When FeN2W (No. 194) is calculated with hybrid DFT (HSE06), the electron effective mass along the lightest direction is 0.57 mₑ, the electron effective mass along the heaviest direction is 0.65 mₑ and the hole effective mass along the lightest direction is 0.34 mₑ.